First-principles data

HSE predicts that β-lithium arsenate has a calculated least direct gap of 6.60 eV and a calculated band gap with spin-orbit coupling of 6.47 eV. HSE gives Sr5Co2N4 (P4/ncc) a calculated least direct gap of 1.45 eV. HSE predicts that Ba2HgTeO6 (C2/m, no. 12) has a calculated least direct gap of 2.48 eV, a calculated band gap with spin-orbit coupling of 2.04 eV and a calculated least direct gap with spin-orbit coupling of 2.45 eV. HSE predicts that Ca3Al2N4 (P2_12_12_1, no. 19) has a calculated least direct gap of 3.39 eV and a calculated band gap with spin-orbit coupling of 3.35 eV.